Simulation summary

compound  space group  functional  energy above the convex hull [meV per atom]  atomisation energy per atom [eV atom⁻¹]  DOS at E_F [per eV per atom]  unrenormalised electronic heat capacity coefficient [mJ/(mol K²)]  density [g cm⁻³]
NiPd14Zn  Amm2, #38  r²SCAN  30  4.04  1.02  38.6  11.42